Simulation summary

Q: What does r²SCAN with HSE06 band edges give for crystalline OsTi on amorphous Al2O3 with 2 O/nm² between them (remark: a learned potential made the glass; doubtful)?
A: The hole Schottky barrier is 3.814 eV.

Q: What does r2SCAN meta-GGA give for NbO2 (P21/c)?
A: The energy above the convex hull is 38 meV/atom, the cohesive energy Ec is 6.79 eV atom⁻¹ and the ρ_calc is 5.72 g/cm^3.
Experimentally, NbO2 (I41/a) has a density of 5.9 g/cm³ (X-ray). Experimentally, NbO2 (tetragonal, I41/a) has a cohesive energy of 6.9272 eV per atom (0 K).

Task: estimate the r2SCAN meta-GGA result for Au6In2Pd (C2/m).
Answer: interband part of Im ε(ω) at a photon energy of 3 eV 8.5 and interband part of Im ε(ω) at a photon energy of 5 eV 4.9

Q: What does HSE06 hybrid DFT give for AuSn2(001) surface (C2/c) (d_slab = 6.4 Å) (remark: doubtful)?
A: The density of electronic states g(E) within roughly 0.2 eV on either side of the Fermi level is 0.490 states/eV per atom.

Task: estimate the r2SCAN meta-GGA result for CoHfNiZr (Amm2).
Answer: volume per atom 16.1 Å3/atom

Task: estimate the r²SCAN+rVV10 result for cubic GaAs (111)A with a trigonal SrMg2Bi2 (0001) overlayer, fit 2.
Answer: work of separation 0.960 J/m², minimum distance across the interface d_min 2.71 Å and interfacial dipole energy -0.918 eV

Task: estimate the r²SCAN+rVV10 result for CaLaPS (R3m) (at 600 K).
Answer: cubic anharmonicity of the forces at classical thermal amplitudes as a percentage of the harmonic term 23, percentage contribution of four-phonon processes to the scattering of heat-carrying phonons 12 and wave-like tunneling share of κL in percent 4

Task: estimate the HSE06 hybrid DFT result for NiPdZn2 (P4/mmm).
Answer: volume per atom 13.1 Å3/atom